Task: estimate the HSE06 result for Sr2CaPbTe4 [P2/m, monoclinic].
Answer: volume of the unit cell 285.2 Å³ and number of formula units Z 1

Task: estimate the HSE06 result for CaScZn4 [Pmmm, orthorhombic].
Answer: volume of the unit cell 116.6 Å³ and number of formula units Z 1

Task: estimate the r2SCAN result for Y3BiO4Br4 [Pmm2, orthorhombic].
Answer: volume of the unit cell (Z = 1) 255.4 Å³

Task: estimate the vdW-DF3-opt2 result for CaMgLa4Zn6 [I4/mmm, tetragonal].
Answer: volume of the unit cell 577.8 Å³, number of formula units Z 2 and volume per atom 24.07 Å³